Calculated properties

Q: What does r²SCAN, Reuss's bound at 300 K give for tetragonal Cu3Ag [P4/nmm, #129]?
A: The Reuss bulk modulus at 300 K by r2SCAN is 128.0 GPa.